{"compound": "MnInGaAlO6", "space_group": "P3m1", "method": "r2SCAN", "magnetisation with spins free to turn [T]": 0.00, "net moment per magnetic atom with spins free to turn [μB]": 0.00}